## tetragonal NbAlC [P4/nmm, tetragonal]
DFT (r2SCAN) results
volume of the unit cell (Z = 2): 78.45 Å³
volume per atom: 13.07 Å³

## 2H-barium manganite [P6_3/mmc, hexagonal]
r²SCAN+U+rVV10 results
unit cell volume: 134.7 Å³
number of atoms in the cell: 10
volume per atom: 13.47 Å³

## tetragonal YGaN2 [P-4m2, tetragonal]
DFT (PBEsol) results
volume of the unit cell (4 atoms): 57.74 Å³

## rhombohedral V2CSi [R-3m, rhombohedral]
PET-OMAD-S (machine-learned potential) results
cell volume V (hexagonal axes, 12 atoms): 134.4 Å³

## cubic LuSc3N4 [P-43m, cubic]
PET-MAD-S 1.6+D3(BJ) (machine-learned potential) results
conventional cell volume: 117.9 Å³
number of formula units Z: 1
volume per atom: 14.74 Å³

## trigonal BiTiNbO6 [P-31c, trigonal]
DFT (r2SCAN) results
unit cell volume (Z = 2): 232.9 Å³

## MnFe3O2(PO4)2 [P-1]
r²SCAN+U results
unit cell volume: 348.5 Å³
number of atoms in the cell: 32

## monoclinic CsSbO2 [C2/c, monoclinic]
DFT (r2SCAN) results
unit cell volume: 387.5 Å³
number of formula units Z: 4
volume per atom: 24.22 Å³